r2SCAN+rVV10 run on monoclinic Bi2AuCs (P2/m, no. 10) finished: volume = 37.1 Å³/atom
HSE06 run on BaGa2Te4 (I422) finished: calculated least direct gap = 1.54 eV, calculated band gap with spin-orbit coupling = 0.89 eV, calculated least direct gap with spin-orbit coupling = 1.52 eV
r2SCAN+rVV10 shifted to the HSE06 gap run on C11H12Cl2 (P-1) finished: onset of direct absorption at 1 per μm = 5.28 eV, calculated onset above band gap = 0.11 eV, onset of direct absorption at 10 per μm = 5.33 eV, direct absorption at 589 nm = 0.00 per μm, efficiency of an ideal solar cell 0.5 μm thick by direct absorption = 0.0 %
TM run on monoclinic Se2I (C2/m, no. 12) finished: calculated band gap = 0.57 eV
r2SCAN+rVV10 shifted to the HSE06 gap run on monoclinic C10H21NO3 (P21, no. 4) finished: onset of direct absorption at 1 per μm = 6.83 eV, calculated onset above band gap = 0.19 eV, onset of direct absorption at 10 per μm = 8.58 eV, direct absorption at 589 nm = 0.00 per μm, efficiency of an ideal solar cell 0.5 μm thick by direct absorption = 0.0 %
r2SCAN+rVV10 run on orthorhombic In2SiF6 (Fmmm, no. 69) finished: electron mass (along a) = 0.53 m_e, electron mass (along b) = 1.6 m_e, electron mass (along c) = 2.3 m_e
HSE06 run on orthorhombic VCaSe3 (Pnma, no. 62) finished: magnetic moment = 0.20 μB/atom
r2SCAN run on TaN (I41md), O substituting for N, 1 in 18 finished: lattice constant a = 2.905 Å, lattice constant c = 10.24 Å, mean distance from the doped site to its 6 nearest neighbours = 2.259 Å, change in volume per atom = 0.196 %
r2SCAN+U run on monoclinic V2PaCeO8 (C2, no. 5) finished: magnetisation = 0.25 T
r2SCAN run on orthorhombic RuAgO3 (Pmmm, no. 47) (remark: The state that began with all its spins parallel has lost its moments, and lies 55 meV per spin above this order in r2SCAN, which is far less than parallel spins do in the model. So its spins don't follow the model, and none of these values can be relied on) finished: Curie Weiss temperature = -213 K
r2SCAN with HSE06 band edges run on tetragonal dysprosium orthoniobate, Nb self-interstitial finished: unpaired electrons (charge +5) = 0.00, unpaired electrons (charge +3) = 0.00, unpaired electrons (charge +2) = 1, unpaired electrons (charge +1) = 0.00, unpaired electrons (charge 0) = 1
HSE06 run on orthorhombic Ba2AsO4Cl (Pbcm, no. 57) finished: calculated band gap = 6.10 eV